Calculated properties

crystal; space group; theory; unit cell volume (64 atoms) [Å³]
In8P7As; Fmm2, #42; PBEsol; 1648